Task: estimate the r2SCAN result for Hf<sub>2</sub>MoGa<sub>5</sub> [I4/mmm, no. 139].
Answer: per-atom electron population of the occupied Ga(4p) states 2.1 and band center ε_4p − E<sub>F</sub> of occupied Ga states -4.02 eV